crystal & symmetry & functional & result \\
\hline
Li6Nb2O7 & P-1 & r²SCAN+rVV10 & unit cell volume (15 atoms) 146.0 Å³; volume per atom 9.730 Å³ \\
indium aluminum phosphide InAl$_{3}$P$_{4}$ & Pm & PET-MAD-S 1.6 (machine-learned potential) & cell volume 174.0 Å³; number of formula units Z 1 \\
Ga$_{4}$(BO$_{3}$)$_{3}$F$_{3}$ & P2 & r2SCAN & cell volume V 170.2 Å³; number of atoms in the cell 19; volume per atom 8.960 Å³ \\
TiS2 & I41/amd & WC & volume of the conventional unit cell (Z = 4) 224.2 Å³ \\
MgCuGa & Pnma & r2SCAN & unit cell volume (12 atoms) 190.1 Å³; volume per atom 15.84 Å³ \\
magnesium molybdenum oxide MgMoO$_{4}$ & Pna2$_{1}$ & r²SCAN+U & cell volume (72 atoms) 1161 Å³ \\
Cd7Te6S & R3m & r²SCAN+rVV10 & unit-cell volume (hexagonal axes, 42 atoms) 1392 Å³; volume per atom 33.14 Å³ \\
PtHg$_{2}$ intermetallic & P4/mmm & LDA & volume of the conventional unit cell (3 atoms) 63.42 Å³ \\
barium tantalum oxide Ba$_{8}$Ta$_{7}$O$_{24}$ & P3m1 & r2SCAN & unit cell volume (39 atoms) 563.2 Å³ \\
LiLa2TaO6 & P21/c & r2SCAN & unit cell volume 258.6 Å³; number of atoms in the cell 20; volume per atom 12.93 Å³ \\
lithium strontium magnesium oxide Li$_{2}$Sr$_{2}$Mg$_{2}$O$_{5}$ & P$\bar{3}$m1 & PBE+D3(BJ) & cell volume V (Z = 1) 128.7 Å³ \\
strontium boride SrB$_{6}$ & Pm$\bar{3}$m & PBE & unit cell volume 73.80 Å³; number of atoms in the cell 7 \\